Si13C (space group No. 44), neutral silicon-site vacancy (VSi) (site 1 of 7), 28-atom cell
functional: r2SCAN
avg. 1NN radial relaxation around the defect (+ outward, − inward): 0.035 angstrom
maximum host-atom displacement: 0.386 angstrom

Cu4InSb (space group F-43m), neutral In-on-Cu antisite, 24-atom cell
functional: r2SCAN
avg. 1NN radial relaxation around the defect (+ outward, − inward): 0.077 angstrom
maximum host-atom displacement: 0.195 angstrom